Calculated properties

formula	symmetry	system	functional	remark	result
(0 1 0)-oriented ZrCoGe surface	Pnma, No. 62	7.8 Å film	optPBE-vdW	-	work function 4.4 eV
Mn5FeGe3	P63/mcm, No. 193	-	r2SCAN meta-GGA	-	formation energy -0.1 eV per atom
La8Ge5Bi	I-4, No. 82	tin-on-germanium substitution (Sn_Ge) (site 1 of 2), 1 in 10	HSE12s+SOC	-	density of states within about 0.4 eV of the Fermi level 0.531 states/eV per atom
Ti3Rh2In3	P-62m	dilute Nb solute	r2SCAN meta-GGA	it replaces Ti; with a chemical potential of -0.44 eV for the replaced atom	heat of solution from its element 0.39 eV
Ca2ScTaO6	P21/m, No. 11	-	r2SCAN meta-GGA	-	quadrupole coupling size (Ta) 2036 MHz; highest NQR line (Ta) 435 MHz
InGaTe3	C2	(100) surface, 6.4 Å film	HISS+SOC	-	calculated smallest direct gap 1.305 eV
Mg2Pt3Si	R-3m, No. 166	-	SCAN	-	calculated band gap 0.0 eV
NbFe6P4	P-6m2, No. 187	-	r2SCAN meta-GGA	-	log moment slope with log volume 2.50; hydrostatic bulk modulus 160 GPa